Simulation summary

compound; method; remark; result
InGaAs (In fraction 0.9375)–InAsP (P fraction 0.1875) heterointerface grown on GaAs0.125Sb0.875(001); HSE06 + SOC; -; "CBO (InAs0.8125P0.1875 − In0.9375Ga0.0625As) 0.086 eV; VBO (In0.9375Ga0.0625As − InAs0.8125P0.1875) 0.074 eV; calculated bandgap of In0.9375Ga0.0625As 0.318 eV; calculated bandgap of InAs0.8125P0.1875 0.478 eV"
In0.4375Ga0.5625As0.9375Sb0.0625–Al0.6875Ga0.3125As0.25Sb0.75 heterointerface grown on InP(001); HSE06 + SOC; -; "CBO (Al0.6875Ga0.3125As0.25Sb0.75 − In0.4375Ga0.5625As0.9375Sb0.0625) 0.963 eV; VBO (In0.4375Ga0.5625As0.9375Sb0.0625 − Al0.6875Ga0.3125As0.25Sb0.75) -0.282 eV; calculated bandgap of In0.4375Ga0.5625As0.9375Sb0.0625 0.539 eV; calculated bandgap of Al0.6875Ga0.3125As0.25Sb0.75 1.22 eV"
InAlAs (In fraction 0.6875)–InGaAs (In fraction 0.875) heterointerface grown on InP(001); HSE06 + SOC; -; "CBO (In0.875Ga0.125As − In0.6875Al0.3125As) -0.424 eV; VBO (In0.6875Al0.3125As − In0.875Ga0.125As) -0.210 eV; calculated bandgap of In0.6875Al0.3125As 1.003 eV; calculated bandgap of In0.875Ga0.125As 0.369 eV"
In0.0625Al0.125Ga0.8125As–In0.5625Al0.4375As0.1875P0.8125 heterointerface grown on GaAs0.9375Sb0.0625(001); HSE06 + SOC; -; "CBO (In0.5625Al0.4375As0.1875P0.8125 − In0.0625Al0.125Ga0.8125As) 0.311 eV; VBO (In0.0625Al0.125Ga0.8125As − In0.5625Al0.4375As0.1875P0.8125) 0.483 eV; calculated bandgap of In0.0625Al0.125Ga0.8125As 1.336 eV; calculated bandgap of In0.5625Al0.4375As0.1875P0.8125 2.131 eV"
NaTaO3–AgSbO3 heterointerface grown on SrTiO3(001); a dielectric-dependent hybrid + SOC; this method failed a lab check: barrier for electrons; CBO (AgSbO3 − NaTaO3) -2.46 eV
SiGe (Ge fraction 0.15625)–SiSn (Sn fraction 0.03125) heterointerface grown on Si0.25Ge0.75(110); HSE06 + SOC; -; "CBO (Si0.96875Sn0.03125 − Si0.84375Ge0.15625) -0.046 eV; VBO (Si0.84375Ge0.15625 − Si0.96875Sn0.03125) 0.027 eV; calculated bandgap of Si0.84375Ge0.15625 0.907 eV; calculated bandgap of Si0.96875Sn0.03125 0.888 eV"
In0.4375Ga0.5625As0.5625Sb0.4375–InAlSb (In fraction 0.0625) heterointerface grown on GaSb(001); HSE06 + SOC; -; "CBO (In0.0625Al0.9375Sb − In0.4375Ga0.5625As0.5625Sb0.4375) 1.024 eV; VBO (In0.4375Ga0.5625As0.5625Sb0.4375 − In0.0625Al0.9375Sb) 0.131 eV; calculated bandgap of In0.4375Ga0.5625As0.5625Sb0.4375 0.247 eV; calculated bandgap of In0.0625Al0.9375Sb 1.402 eV"
SiGe (Ge fraction 0.21875)–SiGe (Ge fraction 0.34375) heterointerface grown on Si0.75Ge0.25(110); HSE06 + SOC; -; "CBO (Si0.65625Ge0.34375 − Si0.78125Ge0.21875) 0.050 eV; VBO (Si0.78125Ge0.21875 − Si0.65625Ge0.34375) -0.124 eV; calculated bandgap of Si0.78125Ge0.21875 1.049 eV; calculated bandgap of Si0.65625Ge0.34375 0.975 eV"
In0.1875Al0.5625Ga0.25N–GaN heterointerface grown on GaN(0001); HSE06 + SOC; -; "CBO (GaN − In0.1875Al0.5625Ga0.25N) -0.108 eV; calculated bandgap of In0.1875Al0.5625Ga0.25N 3.516 eV; calculated bandgap of GaN 3.223 eV"
HgZnS (Hg fraction 0.375)–InGaAs (In fraction 0.25) heterointerface grown on Ge(110); HSE06 + SOC; this method failed a lab check: barrier for electrons; CBO (In0.25Ga0.75As − Hg0.375Zn0.625S) 0.358 eV
β-(Al0.125Ga0.875)2O3–β-Al0.5In0.25Ga1.25O3 heterointerface grown on β-Al0.5In0.25Ga1.25O3(001); a dielectric-dependent hybrid + SOC; -; "CBO (β-Al0.5In0.25Ga1.25O3 − β-(Al0.125Ga0.875)2O3) 0.020 eV; calculated bandgap of β-(Al0.125Ga0.875)2O3 5.149 eV; calculated bandgap of β-Al0.5In0.25Ga1.25O3 5.105 eV"
AlGaSb (Al fraction 0.75)–In0.4375Ga0.5625As0.125Sb0.875 heterointerface grown on GaSb(001); HSE06 + SOC; -; "CBO (In0.4375Ga0.5625As0.125Sb0.875 − Al0.75Ga0.25Sb) -0.714 eV; VBO (Al0.75Ga0.25Sb − In0.4375Ga0.5625As0.125Sb0.875) -0.370 eV; calculated bandgap of Al0.75Ga0.25Sb 1.350 eV; calculated bandgap of In0.4375Ga0.5625As0.125Sb0.875 0.266 eV"